| Formula | Space group | Method | Result |
|---|---|---|---|
| potassium hydride | Fm-3m, #225 | vdW-DF-C09 | unit-cell volume (8 atoms) 176.2 Å³ |
| IrPdGe | P6$_3$/mmc, #194 | MACE-MPA-0 (machine-learned potential) | unit-cell volume 87.95 Å³; number of formula units Z 2 |
| Na$_3$CuAgAuC$_6$ | Cm, #8 | optB88-vdW | unit-cell volume 426.9 Å³; number of formula units Z 2; volume per atom 17.79 Å³ |
| monoclinic potassium chlorate(V) | P2$_1$/m, #11 | PBE | unit-cell volume (Z = 2) 189.2 Å³ |
| alpha-germanium(II) telluride | R3m, #160 | vdW-DF3-opt2 | unit-cell volume (hexagonal axes, Z = 3) 164.4 Å³ |
| Cs2GaBiH2 | Imm2 | r2SCAN+rVV10 | unit-cell volume (12 atoms) 337.4 Å³; volume per atom 28.12 Å³ |
| B2 RhFe | Pm-3m | r2SCAN | unit-cell volume (Z = 1) 26.79 Å³ |
| Cu$_2$BeSnTe$_4$ | I-4, #82 | r2SCAN | unit-cell volume (Z = 2) 435.5 Å³ |
| Sr2CaPbTe4 | P2/m | optPBE-vdW | unit-cell volume 290.9 Å³; number of formula units Z 1 |
| Ta$_2$MoRu$_3$Si$_3$ | Amm2, #38 | rev-vdW-DF2 | unit-cell volume (18 atoms) 261.0 Å³; volume per atom 14.50 Å³ |
| Ir$_2$Si | I4/mmm, #139 | r2SCAN | unit-cell volume (6 atoms) 80.58 Å³ |
| Li3RuZn2 | P4/mmm | r2SCAN | unit-cell volume 96.18 Å³; number of atoms in the cell 6 |
| CdInBiSe | R3m, #160 | PBEsol | unit-cell volume (hexagonal axes) 397.0 Å³; number of formula units Z 3; volume per atom 33.09 Å³ |
| BaLa$_2$In$_2$S$_7$ | Pbam, #55 | r2SCAN | unit-cell volume 597.4 Å³; number of formula units Z 2; volume per atom 24.89 Å³ |
| ZnCo2O4 | P4122 | r2SCAN | unit-cell volume 273.3 Å³; number of formula units Z 4 |
| TiZrC$_2$ | P4/mmm, #123 | PBEsol | unit-cell volume 45.74 Å³; number of formula units Z 1 |
| Heusler TiPd$_2$Sn | - | vdW-DF3-opt2 | unit-cell volume (16 atoms) 264.5 Å³; volume per atom 16.53 Å³ |
| Ba$_3$NiPd | R3m, #160 | r2SCAN+rVV10 | unit-cell volume (hexagonal axes) 599.2 Å³; number of formula units Z 3 |
| spinel CdIn2O4 | Fd-3m | r2SCAN+rVV10 | unit-cell volume (Z = 8) 771.7 Å³ |
| MnFeSi$_2$ | P2$_1$, #4 | r2SCAN | unit-cell volume (8 atoms) 90.80 Å³ |
| rubidium lanthanum tantalate | P4/mmm, #123 | HSE06 | unit-cell volume (11 atoms) 169.5 Å³ |
| VPt3Te8 | P2/m | PBE+D3(BJ) | unit-cell volume 293.9 Å³; number of formula units Z 1 |
| chalcopyrite Ga$_2$AsP | - | r2SCAN | unit-cell volume 343.4 Å³; number of formula units Z 4 |
| Ba6W2ON6 | R-3 | r2SCAN | unit-cell volume (hexagonal axes, Z = 3) 1009 Å³ |
| AgH$_4$MoNS$_4$ | I-4, #82 | r2SCAN+D3(BJ) | unit-cell volume 358.2 Å³; number of atoms in the cell 22 |
| K9Co7O16 | P2 | r2SCAN+U | unit-cell volume 513.6 Å³; number of atoms in the cell 32 |
| Cd$_2$ZnS$_2$Te | Imm2, #44 | Stillinger-Weber (force field) | unit-cell volume (12 atoms) 310.8 Å³ |
| VHfMoC3 | P-3m1 | PBEsol | unit-cell volume 123.6 Å³; number of formula units Z 2 |
| KNa$_2$TlBr$_3$Cl | Pm, #6 | PBEsol | unit-cell volume (8 atoms) 235.5 Å³ |
| Hg-1201 | P4/mmm, #123 | HSE06 | unit-cell volume (Z = 1) 146.9 Å³; volume per atom 18.36 Å³ |
| In$_2$Ga$_3$P$_2$Bi$_3$ | R3m, #160 | r2SCAN | unit-cell volume (hexagonal axes) 883.0 Å³; number of atoms in the cell 30 |
| Cr$_3$Sn | Pm-3n, #223 | r2SCAN+rVV10 | unit-cell volume 106.8 Å³; number of formula units Z 2 |